Calculated properties

r2SCAN predicts that tetragonal BaSr2BiF4 (P4mm, tetragonal) has a net magnetic moment of 0.00 μB per formula unit.

r2SCAN gives BaGa2AsH2 (Cm) a net magnetic moment of 0.00 μB per formula unit.

r2SCAN+rVV10 predicts that CoCl2 (I-42d) has a net magnetic moment of 0.00 μB per formula unit.

PBE gives orthorhombic KCrOF2 (Pmma, orthorhombic) a net magnetic moment of 0.00 μB per formula unit.